## monoclinic Sr<sub>3</sub>IrC<sub>4</sub> (C2/m)
DFT-r2SCAN results
bandwidth of hyperbolic dispersion: 0.02 eV
average interband ε₂ between 800 and 2500 nm: 4.6

## hexagonal Zr<sub>2</sub>Nb<sub>3</sub>Ru (P6<sub>3</sub>/mmc)
DFT-r2SCAN results
bandwidth of hyperbolic dispersion: 0.00 eV
average interband ε₂ between 800 and 2500 nm: 59